Calculated properties

With r²SCAN, we obtain for MgSn3 (space group #139) a cell volume V (Z = 2) of 204.0 Å³.

With r²SCAN, we obtain for TaV2P (space group #63) a cell volume V of 223.0 Å³ and a number of formula units Z of 4.

With LDA, we obtain for SnSi3 (space group #156) a cell volume V of 90.24 Å³ and a number of formula units Z of 1.

Calculations on Sr2TiNbO6 (space group #123) with GGA-PBEsol yield a cell volume V of 124.3 Å³ and a number of formula units Z of 1.

Calculations on spinel MgFe2O4 with PBE+U yield a cell volume V (Z = 8) of 622.2 Å³.

Calculations on LiGaMo2O8 (space group #2) with r²SCAN yield a cell volume V (24 atoms) of 312.5 Å³.

With LDA, we obtain for Li2LaBiS4 (space group #10) a cell volume V of 166.8 Å³ and a number of formula units Z of 1.

With r²SCAN, we obtain for La4CuAu3 (space group #25) a cell volume V (Z = 1) of 217.4 Å³.

Calculations on La4Y2SnSiC2 (space group #139) with r²SCAN yield a cell volume V (20 atoms) of 525.0 Å³.

With LDA, we obtain for Si5C2Ge3 (space group #8) a cell volume V of 310.0 Å³ and a number of formula units Z of 2.

Calculations on In2B2As3Sb (space group Cm) with HSE06 yield a cell volume V (16 atoms) of 339.9 Å³.

Calculations on AlB6As7 (space group #146) with PBEsol+D3 yield a cell volume V (hexagonal axes) of 626.0 Å³ and a number of atoms in the cell of 42.

Calculations on Cs4Dy3HoSe8 (space group #166) with r2SCAN+rVV10 yield a cell volume V (hexagonal axes) of 1520 Å³ and a number of atoms in the cell of 48.

With optB86b-vdW, we obtain for HgF2 (space group #225) a cell volume V (Z = 4) of 174.0 Å³.

Calculations on GeBi3SbTe7 (space group #156) with LDA yield a cell volume V (Z = 1) of 376.7 Å³.

With GGA-PBEsol, we obtain for Ti2NH (space group #11) a cell volume V of 75.52 Å³ and a number of atoms in the cell of 8.

With CHGNet 0.3.0 (machine-learned potential), we obtain for ZnF2 (space group #225) a cell volume V of 133.2 Å³ and a number of atoms in the cell of 12.

With r²SCAN, we obtain for Hg6S2Te3Se (space group #1) a cell volume V (12 atoms) of 373.0 Å³.

With GGA-PBE, we obtain for TiSi2 (space group #225) a cell volume V of 211.5 Å³, a number of formula units Z of 4 and a volume per atom of 17.63 Å³.

Calculations on Pd5Au2Tl (space group P4/mmm) with GGA-PBE yield a cell volume V (8 atoms) of 134.5 Å³ and a volume per atom of 16.81 Å³.

Calculations on LaAuSi (space group Cmcm) with GGA-PBEsol yield a cell volume V of 271.5 Å³, a number of atoms in the cell of 12 and a volume per atom of 22.62 Å³.

With PET-OMAD-S (machine-learned potential), we obtain for K3Ag3Bi2 (space group P-6m2) a cell volume V (8 atoms) of 242.4 Å³.

Calculations on KNiCrF6 (space group #99) with r2SCAN+U yield a cell volume V of 122.9 Å³, a number of atoms in the cell of 9 and a volume per atom of 13.66 Å³.

With r2SCAN+rVV10, we obtain for InSiAs (space group #44) a cell volume V of 301.2 Å³, a number of atoms in the cell of 12 and a volume per atom of 25.10 Å³.